Computed values

| Compound | Symmetry | Method | Remark | Result |
|---|---|---|---|---|
| LiCuAl2Se2S2 | C2 | PET-OMAD-S+D3(BJ) (machine-learned potential) | - | cell volume V (Z = 2) 311.7 Å³; volume per atom 19.48 Å³ |
| ClFe2P | P4mm, tetragonal | rev-vdW-DF2 | - | cell volume V (Z = 1) 66.96 Å³; volume per atom 16.74 Å³ |
| NiPd5Fe2 | I4/mmm | GGA-PBEsol | - | cell volume V 216.3 Å³; number of atoms in the cell 16 |
| GaInSeTe | P-6m2, hexagonal | DFT-LDA | - | cell volume V 223.1 Å³; number of formula units Z 2 |
| As2CoTi3Zr3 | P-62m, hexagonal | r²SCAN | - | cell volume V 156.5 Å³; number of atoms in the cell 9; volume per atom 17.39 Å³ |
| Br2Cd3ClP | Pm, monoclinic | PET-OMAD-S (machine-learned potential) | - | cell volume V 224.8 Å³; number of formula units Z 1 |
| SeTe2 | C2, monoclinic | PET-OMAD-S+D3(BJ) (machine-learned potential) | - | cell volume V 160.9 Å³; number of atoms in the cell 6 |
| HgO9Os3 | P6/mmm, hexagonal | r²SCAN | - | cell volume V 169.8 Å³; number of atoms in the cell 13 |
| ZrAgIn2 | P4/mmm | rev-vdW-DF2 | - | cell volume V (4 atoms) 84.08 Å³; volume per atom 21.02 Å³ |
| Ag2Pt4S3Se3 | P3m1, trigonal | GGA-PBEsol | - | cell volume V (12 atoms) 227.0 Å³; volume per atom 18.92 Å³ |
| Au2CoO2S2Sr2 | I4/mmm, tetragonal | HISS | doubtful | cell volume V 307.8 Å³; number of formula units Z 2; volume per atom 17.10 Å³ |
| MoPd7 | P-6m2 | EAM (force field) | - | cell volume V (8 atoms) 121.6 Å³; volume per atom 15.20 Å³ |
| Au2La | Imma, orthorhombic | SevenNet-l3i5 (machine-learned potential) | - | cell volume V (12 atoms) 293.5 Å³ |
| Nb2PdTe6 | C2/m, monoclinic | r2SCAN+rVV10 | - | cell volume V 491.4 Å³; number of formula units Z 2 |
| double perovskite La2NiO6Ti | - | HSE | - | cell volume V (20 atoms) 241.7 Å³ |
| Al6AsBP6 | R3m, rhombohedral | PET-OMAD-S (machine-learned potential) | - | cell volume V (hexagonal axes) 819.5 Å³; number of atoms in the cell 42 |
| carbon dioxide (CO2) | C2/c, monoclinic | optPBE-vdW | - | cell volume V (Z = 4) 188.4 Å³ |
| Sr2HfGeO6 | Fm-3m | GGA-PBE | - | cell volume V 509.7 Å³; number of atoms in the cell 40 |
| Co2FePd6 | P-31m, trigonal | r²SCAN | - | cell volume V 125.6 Å³; number of formula units Z 1 |
| Al4Ni13Pd2Ta | P42/m, tetragonal | r²SCAN | - | cell volume V (Z = 2) 466.0 Å³ |
| MoSTe | R3m | optB86b-vdW | - | cell volume V (hexagonal axes, 9 atoms) 189.1 Å³ |
| KVO2 | C2/m | GGA-PBEsol | - | cell volume V (Z = 2) 94.19 Å³ |
| Ag2HgO4Si | I-42m, tetragonal | AM05 | - | cell volume V 230.9 Å³; number of formula units Z 2 |
| Ba7FeNb4V4O24 | C2 | HSE | - | cell volume V 1049 Å³; number of formula units Z 2 |
| Ag2F5Mg | Pbcn, orthorhombic | r²SCAN | - | cell volume V (Z = 4) 454.7 Å³ |
| AsNpS | P21/m, monoclinic | r²SCAN | - | cell volume V (6 atoms) 131.5 Å³ |
| Hg3STe2 | Cmc21, orthorhombic | r²SCAN | - | cell volume V 769.3 Å³; number of atoms in the cell 24 |
| C8MoSi7 | P3m1, trigonal | PET-OMat-S (machine-learned potential) | - | cell volume V (Z = 1) 172.2 Å³ |
| C2UW | Pnma, orthorhombic | r²SCAN | - | cell volume V 203.2 Å³; number of atoms in the cell 16 |
| silver aluminum oxide (AgAlO2) | Pna21, orthorhombic | MACE-MPA-0 (machine-learned potential) | - | cell volume V 212.4 Å³; number of atoms in the cell 16 |
| C2N4O4Se3 | C2/c | r2SCAN+D3(BJ)-ATM | - | cell volume V (Z = 4) 837.9 Å³ |
| ordered Ga0.25Al0.75N | P-4m2, tetragonal | OFR2 | - | cell volume V 85.72 Å³; number of atoms in the cell 8; volume per atom 10.71 Å³ |